Calculated properties

Measurements on HfCl4 (P2/c) find a cohesive energy of 4.33 eV per atom (heats of formation), a density of 3.9 g/cm³ and a formation enthalpy of -991.9 kJ/mol (298 K). At the r²SCAN+rVV10 level, HfCl4 [C2/c] shows an E_hull of 0.0 meV per atom, an atomization energy per atom of 4.55 eV atom⁻¹, a ρ of 3.97 g cm⁻³ and a heat of formation with spin-orbit effects included of -2.164 eV atom⁻¹.

At the r2SCAN level, monoclinic Yb₂P₂O₇ [C2/m, #12] shows an E_hull of 122 meV per atom, an atomization energy per atom of 5.68 eV atom⁻¹, a ρ of 5.89 g cm⁻³ and a heat of formation with spin-orbit effects included of -2.866 eV atom⁻¹.

When K2Si4O9 (phase not stated) is measured, the density is 2.335 g/cm³. At the r2SCAN level, triclinic K₂Si₄O₉ [P1̄, #2] shows an E_hull of 0.0 meV per atom, an atomization energy per atom of 5.92 eV atom⁻¹ and a ρ of 2.35 g cm⁻³.

According to r2SCAN, alpha-BaZr(PO₄)₂ has an E_hull of 0.0 meV per atom, an atomization energy per atom of 6.18 eV atom⁻¹ and a ρ of 3.85 g cm⁻³.

At the r2SCAN level, triclinic Ca₆Mg₅Al₂Si₁₁O₃₆ [P1, #1] shows an E_hull of 5 meV per atom, an atomization energy per atom of 6.24 eV atom⁻¹ and a ρ of 3.30 g cm⁻³.

According to r²SCAN+rVV10, Sr3Br5Cl [P2/m] has an E_hull of 72 meV per atom, an atomization energy per atom of 4.07 eV atom⁻¹ and a ρ of 3.53 g cm⁻³.

According to r2SCAN, SrZrV2O8 [P-3m1] has an E_hull of 18 meV per atom, an atomization energy per atom of 6.34 eV atom⁻¹ and a ρ of 3.61 g cm⁻³.

At the r²SCAN+rVV10 level, triclinic C₁₆H₁₂BrN₃S [P1̄, #2] shows an E_hull of 326 meV per atom, an atomization energy per atom of 5.07 eV atom⁻¹ and a ρ of 1.72 g cm⁻³.

At the r²SCAN+rVV10 level, Sr5Ca5Bi6 [Amm2] shows an E_hull of 15 meV per atom, an atomization energy per atom of 3.31 eV atom⁻¹, a ρ of 5.66 g cm⁻³ and a heat of formation with spin-orbit effects included of -1.034 eV atom⁻¹.

According to r²SCAN+rVV10, tetragonal Ca(PF₆)₂ [P4̄m2, #115] has an E_hull of 21 meV per atom, an atomization energy per atom of 4.45 eV atom⁻¹ and a ρ of 2.88 g cm⁻³.

At the r²SCAN+rVV10 level, BaAg2SiTeSe3 [P1] shows an E_hull of 42 meV per atom, an atomization energy per atom of 3.83 eV atom⁻¹, a ρ of 5.71 g cm⁻³ and a heat of formation with spin-orbit effects included of -0.831 eV atom⁻¹.

According to r²SCAN+rVV10, BaSrS2 [R3m] has an E_hull of 85 meV per atom, an atomization energy per atom of 4.97 eV atom⁻¹ and a ρ of 4.04 g cm⁻³.

According to r2SCAN, Cs2Rb2IrO4 [C2/m] has an E_hull of 0.0 meV per atom, an atomization energy per atom of 3.71 eV atom⁻¹, a ρ of 5.58 g cm⁻³ and a heat of formation with spin-orbit effects included of -1.347 eV atom⁻¹.

According to r²SCAN+rVV10, orthorhombic Pb₂ScAlSe₅ [Cmc2₁, #36] has an E_hull of 0.0 meV per atom, an atomization energy per atom of 4.21 eV atom⁻¹, a ρ of 6.36 g cm⁻³ and a heat of formation with spin-orbit effects included of -1.086 eV atom⁻¹.

According to r2SCAN, monoclinic Cu₂TiS₃ [C2/m, #12] has an E_hull of 20 meV per atom, an atomization energy per atom of 4.46 eV atom⁻¹ and a ρ of 4.38 g cm⁻³.

According to r²SCAN+rVV10, monoclinic NiH₄I₂O₁₀·6H₂O [P2₁/c, #14] has an E_hull of 26 meV per atom, an atomization energy per atom of 3.46 eV atom⁻¹, a ρ of 3.20 g cm⁻³ and a heat of formation with spin-orbit effects included of -0.857 eV atom⁻¹.

At the r2SCAN level, monoclinic Ra₂Ca(BO₃)₂ [C2/m, #12] shows an E_hull of 0.0 meV per atom, an atomization energy per atom of 6.16 eV atom⁻¹, a ρ of 6.34 g cm⁻³ and a heat of formation with spin-orbit effects included of -3.033 eV atom⁻¹.

According to r²SCAN+rVV10, trigonal Rb₆OSe₂ [P3̄m1, #164] has an E_hull of 0.0 meV per atom, an atomization energy per atom of 2.70 eV atom⁻¹ and a ρ of 3.96 g cm⁻³.

According to r²SCAN+rVV10, monoclinic K₂TeS₃ [P2₁/c, #14] has an E_hull of 0.0 meV per atom, an atomization energy per atom of 3.15 eV atom⁻¹, a ρ of 2.71 g cm⁻³ and a heat of formation with spin-orbit effects included of -0.880 eV atom⁻¹.

According to r²SCAN+rVV10, C11H12O5S [P-1] has an E_hull of 195 meV per atom, an atomization energy per atom of 4.87 eV atom⁻¹ and a ρ of 1.59 g cm⁻³.

At the r2SCAN level, monoclinic RbAlTi₂O₆ [C2/c, #15] shows an E_hull of 65 meV per atom, an atomization energy per atom of 6.17 eV atom⁻¹ and a ρ of 3.29 g cm⁻³.

According to r²SCAN+rVV10, monoclinic Na₂Hf₂SnSe₆ [C2/m, #12] has an E_hull of 19 meV per atom, an atomization energy per atom of 4.53 eV atom⁻¹, a ρ of 5.90 g cm⁻³ and a heat of formation with spin-orbit effects included of -1.319 eV atom⁻¹.

According to r²SCAN+rVV10, Fr4ICl3 [Cmmm] has an E_hull of 68 meV per atom, a ρ of 4.87 g cm⁻³ and a heat of formation with spin-orbit effects included of -2.066 eV atom⁻¹.

As measured, Sb2(SO4)3 (P21/c) has a formation enthalpy of -574.2 kcal/mol (298 K). According to r2SCAN, rhombohedral Sb₂(SO₄)₃ [R3̄c, #167] has an E_hull of 18 meV per atom, an atomization energy per atom of 4.19 eV atom⁻¹, a ρ of 3.50 g cm⁻³ and a heat of formation with spin-orbit effects included of -1.360 eV atom⁻¹.

At the r2SCAN level, monoclinic Pb₂Cd(BO₃)₂ [C2/m, #12] shows an E_hull of 44 meV per atom, an atomization energy per atom of 5.17 eV atom⁻¹, a ρ of 7.55 g cm⁻³ and a heat of formation with spin-orbit effects included of -1.819 eV atom⁻¹.

At the r2SCAN level, ZnAl2Se2S2 [Pm] shows an E_hull of 60 meV per atom, an atomization energy per atom of 3.84 eV atom⁻¹ and a ρ of 3.51 g cm⁻³.

At the r²SCAN+rVV10 level, orthorhombic Ba₅Mg₂Sb₅F [Cmcm, #63] shows an E_hull of 0.0 meV per atom, an atomization energy per atom of 3.79 eV atom⁻¹, a ρ of 5.10 g cm⁻³ and a heat of formation with spin-orbit effects included of -1.517 eV atom⁻¹.

When Sr2GeS4 (monoclinic, P21/m) is measured, the density is 3.51 g/cm³. At the r²SCAN+rVV10 level, Sr2GeS4 [Pnma] shows an E_hull of 23 meV per atom, an atomization energy per atom of 4.53 eV atom⁻¹ and a ρ of 3.14 g cm⁻³.

According to r2SCAN, monoclinic Ba₂LaF₇ [P2₁/c, #14] has an E_hull of 25 meV per atom, an atomization energy per atom of 5.72 eV atom⁻¹ and a ρ of 5.52 g cm⁻³.

At the r²SCAN+U level, triclinic Sr₂CrPuO₆ [P1̄, #2] shows an E_hull of 5 meV per atom, a ρ of 7.07 g cm⁻³ and a heat of formation with spin-orbit effects included of -3.105 eV atom⁻¹.

At the r²SCAN+rVV10 level, trigonal Ba₂Sr₄N₃I₃ [P3̄m1, #164] shows an E_hull of 7 meV per atom, an atomization energy per atom of 3.91 eV atom⁻¹, a ρ of 5.17 g cm⁻³ and a heat of formation with spin-orbit effects included of -1.324 eV atom⁻¹.

According to r²SCAN+rVV10, triclinic C₉H₇N₃OS [P1̄, #2] has an E_hull of 208 meV per atom, an atomization energy per atom of 5.14 eV atom⁻¹ and a ρ of 1.59 g cm⁻³.